{"compound": "Ti2AsN", "space_group": "R3m", "method": "r²SCAN", "unit-cell volume (hexagonal axes) [Å³]": 153.8, "number of formula units Z": 3, "volume per atom [Å³]": 12.82}
{"compound": "InScN2", "space_group": "P3m1", "method": "GGA-PBE", "cell volume [Å³]": 60.82, "number of formula units Z": 1}
{"compound": "monoclinic HfO2", "space_group": "P21/c", "method": "r²SCAN+D3", "cell volume V (12 atoms) [Å³]": 137.3, "volume per atom [Å³]": 11.44}
{"compound": "Mo2Ru3Ni", "space_group": "P3m1", "method": "PET-OMat-S (machine-learned potential)", "volume of the unit cell [Å³]": 84.15, "number of formula units Z": 1}
{"compound": "In4Al3P3As4", "space_group": "R3m", "method": "GFN1-xTB (tight binding)", "cell volume (hexagonal axes, Z = 3) [Å³]": 1027, "volume per atom [Å³]": 24.44}
{"compound": "NaCl-type MgSe", "method": "HSEsol", "unit cell volume [Å³]": 160.1, "number of formula units Z": 4}
{"compound": "DyRhBi", "space_group": "F-43m", "method": "r²SCAN", "conventional cell volume (Z = 4) [Å³]": 289.8}
{"compound": "Ba2Sc2O5", "space_group": "Pbam", "method": "r²SCAN", "volume of the conventional unit cell [Å³]": 281.5, "number of atoms in the cell": 18, "volume per atom [Å³]": 15.64}
{"compound": "hexagonal diamond Sn", "space_group": "P63/mmc", "method": "SevenNet-l3i5 (machine-learned potential)", "volume of the conventional unit cell [Å³]": 146.2, "number of atoms in the cell": 4}
{"compound": "TiRhP", "space_group": "F-43m", "method": "vdW-DF3-opt2", "cell volume V [Å³]": 187.9, "number of atoms in the cell": 12}
{"compound": "Na4BaS2Br2", "space_group": "P4/mmm", "method": "GGA-PBE", "unit-cell volume (Z = 1) [Å³]": 292.2}
{"compound": "NiRh4Zn2Ge", "space_group": "P4/mmm", "method": "r²SCAN", "cell volume V (8 atoms) [Å³]": 105.0}